r2SCAN predicts that Y4Zr3O12 (P-1) has a formation energy relative to the convex hull of 7 meV per atom, a cohesive energy of 7.40 eV per atom and a theoretical density of 5.45 g/cc.